Calculated properties

- rock-salt NaF (Fm-3m), electrons: r²SCAN + SOC thermoelectric power at 900 K and a carrier density of 1e+18 cm⁻³ -564 uV/K, thermoelectric power at 900 K and a carrier density of 1e+19 cm⁻³ -367 uV/K, thermoelectric power at 900 K and a carrier density of 1e+20 cm⁻³ -180 uV/K
- CrVO4-type InPO4, holes: r²SCAN + SOC thermoelectric power at 900 K and a carrier density of 1e+18 cm⁻³ 741 uV/K, thermoelectric power at 900 K and a carrier density of 1e+19 cm⁻³ 543 uV/K, thermoelectric power at 900 K and a carrier density of 1e+20 cm⁻³ 348 uV/K, thermoelectric power at 900 K and a carrier density of 1e+21 cm⁻³ 178 uV/K
- Ga(SO4)F (C2/c), CB electrons: HSE06 + SOC thermoelectric power at 900 K and a carrier density of 1e+18 cm⁻³ -550 uV/K, thermoelectric power at 900 K and a carrier density of 1e+19 cm⁻³ -353 uV/K, thermoelectric power at 900 K and a carrier density of 1e+20 cm⁻³ -168 uV/K
- GeTa2O6 (Cc), CB electrons: r²SCAN + SOC thermoelectric power at 900 K and a carrier density of 1e+18 cm⁻³ -790 uV/K, thermoelectric power at 900 K and a carrier density of 1e+19 cm⁻³ -591 uV/K, thermoelectric power at 900 K and a carrier density of 1e+20 cm⁻³ -393 uV/K, thermoelectric power at 900 K and a carrier density of 1e+21 cm⁻³ -194 uV/K
- KAuO2 (Pmmm), holes: r²SCAN + SOC thermoelectric power at 900 K and a carrier density of 1e+18 cm⁻³ 819 uV/K, thermoelectric power at 900 K and a carrier density of 1e+19 cm⁻³ 623 uV/K, thermoelectric power at 900 K and a carrier density of 1e+20 cm⁻³ 426 uV/K, thermoelectric power at 900 K and a carrier density of 1e+21 cm⁻³ 242 uV/K
- Ag2CdSiTe4 (I-42m), CB electrons: HSE06 + SOC thermoelectric power at 900 K and a carrier density of 1e+18 cm⁻³ -441 uV/K, thermoelectric power at 900 K and a carrier density of 1e+19 cm⁻³ -267 uV/K, thermoelectric power at 900 K and a carrier density of 1e+20 cm⁻³ -153 uV/K
- BaSrCaSeO6 (F-43m), holes: HSE06 + SOC thermoelectric power at 900 K and a carrier density of 1e+18 cm⁻³ 853 uV/K, thermoelectric power at 900 K and a carrier density of 1e+19 cm⁻³ 654 uV/K, thermoelectric power at 900 K and a carrier density of 1e+20 cm⁻³ 456 uV/K, thermoelectric power at 900 K and a carrier density of 1e+21 cm⁻³ 258 uV/K
- Bi2Sn2Te5 (P-3m1), holes: r²SCAN + SOC (remark: The undoped crystal's own electrons and holes change the coefficient by 10 μV/K or more up to 10¹⁹ per cm³ at 300 K, up to 10²⁰ at 600 K and up to 10²⁰ at 900 K, and the second set's often at heavier doping and lower temperature too. Those values hang on the overlap, and on giving electrons and holes the same relaxation time. r2SCAN can close a real gap. HSE06 gives these bands no gap) thermoelectric power at 900 K and a carrier density of 1e+18 cm⁻³ 96 uV/K, thermoelectric power at 900 K and a carrier density of 1e+19 cm⁻³ 101 uV/K, thermoelectric power at 900 K and a carrier density of 1e+20 cm⁻³ 137 uV/K, thermoelectric power at 900 K and a carrier density of 1e+21 cm⁻³ 96 uV/K
- BaLaMgSbO6 (F-43m), CB electrons: r²SCAN + SOC (remark: The electrons are so heavy that they may hop rather than move in bands, which the calculation assumes) thermoelectric power at 900 K and a carrier density of 1e+18 cm⁻³ -958 uV/K, thermoelectric power at 900 K and a carrier density of 1e+19 cm⁻³ -760 uV/K, thermoelectric power at 900 K and a carrier density of 1e+20 cm⁻³ -562 uV/K, thermoelectric power at 900 K and a carrier density of 1e+21 cm⁻³ -363 uV/K
- Sr2AlSiP (P21/m), holes: HSE06 + SOC thermoelectric power at 900 K and a carrier density of 1e+18 cm⁻³ 251 uV/K, thermoelectric power at 900 K and a carrier density of 1e+19 cm⁻³ 366 uV/K, thermoelectric power at 900 K and a carrier density of 1e+20 cm⁻³ 194 uV/K, thermoelectric power at 900 K and a carrier density of 1e+21 cm⁻³ 69 uV/K
- CuAu-ordered In0.5Al0.5As, holes: r²SCAN + SOC thermoelectric power at 900 K and a carrier density of 1e+18 cm⁻³ 641 uV/K, thermoelectric power at 900 K and a carrier density of 1e+19 cm⁻³ 445 uV/K, thermoelectric power at 900 K and a carrier density of 1e+20 cm⁻³ 262 uV/K, thermoelectric power at 900 K and a carrier density of 1e+21 cm⁻³ 121 uV/K
- CdGeN2 (I-42d), holes: HSE06 + SOC thermoelectric power at 900 K and a carrier density of 1e+19 cm⁻³ 640 uV/K, thermoelectric power at 900 K and a carrier density of 1e+21 cm⁻³ 247 uV/K
- GaAlO2 (R-3m), electrons: r²SCAN + SOC (remark: The undoped crystal's own electrons and holes change the coefficient by 10 μV/K or more up to 10²⁰ per cm³ at 300 K, up to 10²⁰ at 600 K and up to 10²⁰ at 900 K, and the second set's often at heavier doping and lower temperature too. Those values, of which some even have their sign reversed, hang on the overlap, and on giving electrons and holes the same relaxation time. r2SCAN can close a real gap. HSE06 gives these bands a gap of 0.08 eV) thermoelectric power at 900 K and a carrier density of 1e+18 cm⁻³ 33 uV/K, thermoelectric power at 900 K and a carrier density of 1e+19 cm⁻³ 28 uV/K, thermoelectric power at 900 K and a carrier density of 1e+20 cm⁻³ -33 uV/K, thermoelectric power at 900 K and a carrier density of 1e+21 cm⁻³ -122 uV/K
- ordered ZnTe0.5Se0.5 (P-4m2), CB electrons: HSE06 + SOC thermoelectric power at 900 K and a carrier density of 1e+18 cm⁻³ -393 uV/K, thermoelectric power at 900 K and a carrier density of 1e+19 cm⁻³ -206 uV/K, thermoelectric power at 900 K and a carrier density of 1e+20 cm⁻³ -87 uV/K
- ordered Cd0.25Zn0.75S (P-43m), holes: HSE06 + SOC thermoelectric power at 900 K and a carrier density of 1e+18 cm⁻³ 748 uV/K, thermoelectric power at 900 K and a carrier density of 1e+19 cm⁻³ 549 uV/K, thermoelectric power at 900 K and a carrier density of 1e+20 cm⁻³ 353 uV/K, thermoelectric power at 900 K and a carrier density of 1e+21 cm⁻³ 169 uV/K
- BaAl4O7 (C2/c), CB electrons: r²SCAN + SOC thermoelectric power at 900 K and a carrier density of 1e+18 cm⁻³ -530 uV/K, thermoelectric power at 900 K and a carrier density of 1e+19 cm⁻³ -333 uV/K, thermoelectric power at 900 K and a carrier density of 1e+20 cm⁻³ -152 uV/K